Simulation summary

Sc<sub>2</sub>HfIn<sub>3</sub> (space group P4/mmm); DFT (PBEsol); cell volume V 127.4 Å³; number of atoms in the cell 6; volume per atom 21.24 Å³
tantalum mononitride (TaN) (space group P6<sub>3</sub>mc); PET-OMat-S (machine-learned potential); conventional cell volume 52.70 Å³; number of atoms in the cell 4; volume per atom 13.18 Å³